Computed values

| Compound | Space group | Theory | Result |
|---|---|---|---|
| KCu(CO3)2 | R-3 | r²SCAN | electrons per atom (filled shells, K 3p) 6.0; band centre from the valence band top (filled shells, K 3p) -11.23 eV; electrons per atom (filled shells, Cu 3d) 9.0; band centre from the valence band top (filled shells, Cu 3d) -3.19 eV; electrons per atom (filled shells, C 2p) 1.4; band centre from the valence band top (filled shells, C 2p) -6.17 eV |
| cubic NiRhCuSb | F-43m | r²SCAN | electrons per atom (filled shells, Ni 3d) 9.0; band centre from the Fermi level (filled shells, Ni 3d) -1.86 eV; electrons per atom (filled shells, Rh 4d) 8.6; band centre from the Fermi level (filled shells, Rh 4d) -2.95 eV; electrons per atom (filled shells, Cu 3d) 9.8; band centre from the Fermi level (filled shells, Cu 3d) -2.97 eV |
| orthorhombic YSc₃Au₂ | Pmc2₁ | r²SCAN | electrons per atom (filled shells, Y 4d) 2.2; band centre from the Fermi level (filled shells, Y 4d) -1.79 eV; electrons per atom (filled shells, Sc 3d) 1.9; band centre from the Fermi level (filled shells, Sc 3d) -1.54 eV; electrons per atom (filled shells, Au 5d) 9.5; band centre from the Fermi level (filled shells, Au 5d) -5.28 eV |
| cubic Rb₂TlGaF₆ | Fm-3m | r²SCAN | electrons per atom (filled shells, Ga 4s) 0.4; band centre from the valence band top (filled shells, Ga 4s) -6.39 eV; electrons per atom (filled shells, Ga 4p) 0.6; band centre from the valence band top (filled shells, Ga 4p) -4.34 eV; electrons per atom (filled shells, F 2p) 5.6; band centre from the valence band top (filled shells, F 2p) -2.99 eV |